According to r²SCAN+rVV10, the iron scandium bromide FeSc7Br12 (space group #148) has an electron effective mass m* of 9.40 m_e.
At the r2SCAN meta-GGA level, intermetallic LuPtAl (space group #62) shows an absorptive part of the interband relative permittivity at 0.5 eV of 41, an absorptive part of the interband relative permittivity at 0.75 eV of 44, an absorptive part of the interband relative permittivity at 1 eV of 45, an absorptive part of the interband relative permittivity at 1.25 eV of 33, an absorptive part of the interband relative permittivity at 1.5 eV of 22 and an absorptive part of the interband relative permittivity at 2 eV of 15.